Simulation summary

Ga2AlAs3 in Cm; GFN1-xTB (tight binding); cell volume: 556.5 Å³; number of formula units Z: 4
Ba2CuInS4 in P2_1/m; r2SCAN; cell volume (16 atoms): 419.0 Å³; volume per atom: 26.19 Å³